Co2MnO24P6Ti3 [P1, No. 1] by r2SCAN+U -> 3d orbital population per Co atom (occupied states) 7.1, occupied Co 3d band center relative to the valence band maximum -4.35 eV, 3d orbital population per Mn atom (occupied states) 5.2, occupied Mn 3d band center relative to the valence band maximum -1.73 eV, 3d orbital population per Ti atom (occupied states) 1.9, occupied Ti 3d band center relative to the valence band maximum -5.97 eV
Al5InTi6 [Immm, No. 71] by DFT-r2SCAN -> 3p orbital population per Al atom (occupied states) 2.4, DOS-weighted average of E − E_F over occupied Al 3p states -2.99 eV
Pd8Sb2Ti [C2/m, No. 12] by DFT-r2SCAN -> 3d orbital population per Ti atom (occupied states) 2.6, DOS-weighted average of E − E_F over occupied Ti 3d states -2.49 eV, 4d orbital population per Pd atom (occupied states) 9.3, DOS-weighted average of E − E_F over occupied Pd 4d states -3.04 eV, 5s orbital population per Sb atom (occupied states) 1.6, DOS-weighted average of E − E_F over occupied Sb 5s states -10.02 eV
Cl6Cs2GeLi2 [C2/m, No. 12] by r2SCAN+rVV10 -> 5p orbital population per Cs atom (occupied states) 6.0, occupied Cs 5p band center relative to the valence band maximum -7.15 eV, 4s orbital population per Ge atom (occupied states) 2.0, occupied Ge 4s band center relative to the valence band maximum -5.50 eV, 4p orbital population per Ge atom (occupied states) 1.5, 3p orbital population per Cl atom (occupied states) 5.7
F6IrSr [C2/m, No. 12] by DFT-r2SCAN -> 5d orbital population per Ir atom (occupied states) 6.4, occupied Ir 5d band center relative to the valence band maximum -3.26 eV, 2p orbital population per F atom (occupied states) 5.6, occupied F 2p band center relative to the valence band maximum -4.57 eV
SnReF6 [Fm-3m] by DFT-r2SCAN -> 2p orbital population per F atom (occupied states) 5.6, occupied F 2p band center relative to the valence band maximum -5.15 eV
O6PdSb2 [P321, No. 150] by DFT-r2SCAN -> 4d orbital population per Pd atom (occupied states) 8.4, DOS-weighted average of E − E_F over occupied Pd 4d states -2.73 eV, 5s orbital population per Sb atom (occupied states) 0.7, DOS-weighted average of E − E_F over occupied Sb 5s states -9.90 eV, 5p orbital population per Sb atom (occupied states) 1.1, DOS-weighted average of E − E_F over occupied Sb 5p states -6.71 eV
FrRb2As [Cmcm] by r2SCAN+rVV10 -> 4p orbital population per Rb atom (occupied states) 6.0, DOS-weighted average of E − E_F over occupied Rb 4p states -12.49 eV, 4s orbital population per As atom (occupied states) 1.8, DOS-weighted average of E − E_F over occupied As 4s states -8.62 eV, 4p orbital population per As atom (occupied states) 4.7, DOS-weighted average of E − E_F over occupied As 4p states -0.49 eV
BaSi2Zn2 [I4/mmm, No. 139] by DFT-r2SCAN -> 5p orbital population per Ba atom (occupied states) 6.0, DOS-weighted average of E − E_F over occupied Ba 5p states -13.60 eV, 3d orbital population per Zn atom (occupied states) 10, DOS-weighted average of E − E_F over occupied Zn 3d states -7.68 eV, 3p orbital population per Si atom (occupied states) 3.8, DOS-weighted average of E − E_F over occupied Si 3p states -3.01 eV
C3H8Cl5N2NaO2Os [P-1, No. 2] by r2SCAN+rVV10 -> 2p orbital population per N atom (occupied states) 3.3, occupied N 2p band center relative to the valence band maximum -6.73 eV, 1s orbital population per H atom (occupied states) 0.5, occupied H 1s band center relative to the valence band maximum -7.71 eV, 3p orbital population per Cl atom (occupied states) 5.4, occupied Cl 3p band center relative to the valence band maximum -2.94 eV
CrPt2Sn4 [R-3m] by DFT-r2SCAN -> 5p orbital population per Sn atom (occupied states) 2.6, DOS-weighted average of E − E_F over occupied Sn 5p states -3.45 eV
Au4Ba2BiIn3 [P-4m2, No. 115] by DFT-r2SCAN -> 5p orbital population per In atom (occupied states) 2.4, DOS-weighted average of E − E_F over occupied In 5p states -2.75 eV, 6s orbital population per Bi atom (occupied states) 1.9, DOS-weighted average of E − E_F over occupied Bi 6s states -10.97 eV, 6p orbital population per Bi atom (occupied states) 3.7, DOS-weighted average of E − E_F over occupied Bi 6p states -2.89 eV
CuZn3O(PO4)2 [C2/m] by DFT-r2SCAN -> 2p orbital population per O atom (occupied states) 5.2, occupied O 2p band center relative to the valence band maximum -3.71 eV
Ba2InPt4Sn [P-3m1, No. 164] by DFT-r2SCAN -> 5p orbital population per Ba atom (occupied states) 6.0, DOS-weighted average of E − E_F over occupied Ba 5p states -13.63 eV, 5d orbital population per Pt atom (occupied states) 9.2, DOS-weighted average of E − E_F over occupied Pt 5d states -2.95 eV, 5s orbital population per In atom (occupied states) 1.3, DOS-weighted average of E − E_F over occupied In 5s states -6.25 eV
SrPbCdO2Cl2 [Cm] by DFT-r2SCAN -> 2p orbital population per O atom (occupied states) 5.2, occupied O 2p band center relative to the valence band maximum -1.83 eV, 3p orbital population per Cl atom (occupied states) 5.7, occupied Cl 3p band center relative to the valence band maximum -2.61 eV
C22H15ClN2 [P-1, No. 2] by r2SCAN+rVV10 -> 3p orbital population per Cl atom (occupied states) 5.1, occupied Cl 3p band center relative to the valence band maximum -3.76 eV
MnH2Te2 [C2/m] by r2SCAN+rVV10 -> 3d orbital population per Mn atom (occupied states) 5.5, DOS-weighted average of E − E_F over occupied Mn 3d states -3.52 eV, 1s orbital population per H atom (occupied states) 1.0, DOS-weighted average of E − E_F over occupied H 1s states -6.12 eV, 5s orbital population per Te atom (occupied states) 1.9, DOS-weighted average of E − E_F over occupied Te 5s states -11.34 eV
C10H4Br2O3 [P21/c, No. 14] by r2SCAN+rVV10 -> 4p orbital population per Br atom (occupied states) 5.0, occupied Br 4p band center relative to the valence band maximum -2.15 eV
Tl2AgScF6 [Fm-3m] by DFT-r2SCAN -> 3d orbital population per Sc atom (occupied states) 1.0, occupied Sc 3d band center relative to the valence band maximum -4.77 eV, 2p orbital population per F atom (occupied states) 5.6, occupied F 2p band center relative to the valence band maximum -3.93 eV
C12H12CoN10O10S2 [P-1, No. 2] by r2SCAN+rVV10 -> 2p orbital population per N atom (occupied states) 2.9, occupied N 2p band center relative to the valence band maximum -6.21 eV, 1s orbital population per H atom (occupied states) 0.7, occupied H 1s band center relative to the valence band maximum -7.74 eV, 3p orbital population per S atom (occupied states) 0.9, occupied S 3p band center relative to the valence band maximum -8.01 eV
C9H14N3O10S3Tb [P-1] by r2SCAN+rVV10 -> 2p orbital population per N atom (occupied states) 3.6, occupied N 2p band center relative to the valence band maximum -3.55 eV, 1s orbital population per H atom (occupied states) 0.5, occupied H 1s band center relative to the valence band maximum -6.03 eV, 5d orbital population per Tb atom (occupied states) 1.1, occupied Tb 5d band center relative to the valence band maximum -4.20 eV
In2Pd9Sc [P4/mmm, No. 123] by DFT-r2SCAN -> 3d orbital population per Sc atom (occupied states) 1.7, DOS-weighted average of E − E_F over occupied Sc 3d states -2.45 eV, 4d orbital population per Pd atom (occupied states) 9.3, DOS-weighted average of E − E_F over occupied Pd 4d states -2.54 eV, 5s orbital population per In atom (occupied states) 1.1, DOS-weighted average of E − E_F over occupied In 5s states -5.76 eV
Ba3Co4Ge4 [I-43m, No. 217] by DFT-r2SCAN -> 5p orbital population per Ba atom (occupied states) 5.9, DOS-weighted average of E − E_F over occupied Ba 5p states -13.46 eV, 3d orbital population per Co atom (occupied states) 7.9, DOS-weighted average of E − E_F over occupied Co 3d states -1.92 eV, 4s orbital population per Ge atom (occupied states) 1.6, DOS-weighted average of E − E_F over occupied Ge 4s states -8.40 eV
Cl8PuSrTl2 [P-1, No. 2] by r2SCAN+U -> 3p orbital population per Cl atom (occupied states) 5.4, occupied Cl 3p band center relative to the valence band maximum -1.93 eV